Computed values

Y5Au4Ga intermetallic (P4/mmm) / DFT (r2SCAN) / abs. cross section per particle volume (small sphere in water, 400–700 nm): 25 μm²/μm³ / abs. cross section per particle volume (small sphere in water, 700–1350 nm): 7.1 μm²/μm³
Cd3Zn13O16 (Pmm2), temperature: 300 / DFT (r2SCAN) / max. principal κL (300 K, BTE, r2SCAN): 12.70 W/m·K / isotope-pure κph at T = 300 K, averaged over directions (BTE, r2SCAN): 9.30 W/m·K / fractional four-phonon contribution to the inverse lifetime of heat-carrying phonons at 300 K from Boltzmann transport theory at the r2SCAN level: 12.1 % / κ-weighted median phonon MFP (r2SCAN, BTE, 300 K): 20.1 nm / r2SCAN-BTE κl ∥ a at 300 K: 9.01 W/m·K / lattice thermal conductivity along the b axis at 300 K (BTE, r2SCAN): 12.70 W/m·K